[r²SCAN] Sr2Pd5Ga5 (space group Pmmm): Sr 4d PDOS at EF (states/eV/Sr atom) = 0.39, Pd 4d PDOS at EF (states/eV/Pd atom) = 0.26, Ga 4s PDOS at EF (states/eV/Ga atom) = 0.041, Ga 4p PDOS at EF (states/eV/Ga atom) = 0.50
[r²SCAN] AgGaAl6 (space group P4/mmm): Ag 4d PDOS at EF (states/eV/Ag atom) = 0.083, Ga 4s PDOS at EF (states/eV/Ga atom) = 0.10, Ga 4p PDOS at EF (states/eV/Ga atom) = 0.34, Al 3p PDOS at EF (states/eV/Al atom) = 0.27
[r²SCAN] Zn14GaAl (space group P4/mmm): Zn 3d PDOS at EF (states/eV/Zn atom) = 0.010, Ga 4s PDOS at EF (states/eV/Ga atom) = 0.090, Ga 4p PDOS at EF (states/eV/Ga atom) = 0.38, Al 3p PDOS at EF (states/eV/Al atom) = 0.38
[r²SCAN] cubic Be₁₃Y (space group Fm3̄c): Y 4d PDOS at EF (states/eV/Y atom) = 0.59
[r²SCAN] orthorhombic ScY (space group Pnma): Y 4d PDOS at EF (states/eV/Y atom) = 0.72, Sc 3d PDOS at EF (states/eV/Sc atom) = 0.85
[r²SCAN] YScAgZn (space group F-43m): Y 4d PDOS at EF (states/eV/Y atom) = 1.02, Sc 3d PDOS at EF (states/eV/Sc atom) = 1.04, Ag 4d PDOS at EF (states/eV/Ag atom) = 0.089, Zn 3d PDOS at EF (states/eV/Zn atom) = 0.011
[r²SCAN] monoclinic Ga₃V₄Zr₂N₃ (space group C2/c): Zr 4d PDOS at EF (states/eV/Zr atom) = 0.34, V 3d PDOS at EF (states/eV/V atom) = 0.99, Ga 4s PDOS at EF (states/eV/Ga atom) = 0.021, Ga 4p PDOS at EF (states/eV/Ga atom) = 0.089, N 2p PDOS at EF (states/eV/N atom) = 0.089
[r²SCAN] tetragonal GaAu₂BaGe (space group P4/nmm): Ba 5d PDOS at EF (states/eV/Ba atom) = 0.53, Au 5d PDOS at EF (states/eV/Au atom) = 0.11, Ga 4s PDOS at EF (states/eV/Ga atom) = 0.071, Ga 4p PDOS at EF (states/eV/Ga atom) = 0.81, Ge 4s PDOS at EF (states/eV/Ge atom) = 0.065, Ge 4p PDOS at EF (states/eV/Ge atom) = 0.43